formula & space group & method & computed band gap [eV] \\
\hline
AuAg$_{3}$ & P6$_{3}$/mmc & LAK & 0.00 \\
Cs$_{3}$KTe$_{2}$O$_{8}$ & P-3m1 & r2SCAN & 3.72 \\
Na$_{3}$TlFe$_{2}$O$_{6}$ & C2/m & r²SCAN+U & 2.13 \\
PbCuF$_{6}$ & P-1 & r²SCAN+U & 2.04 \\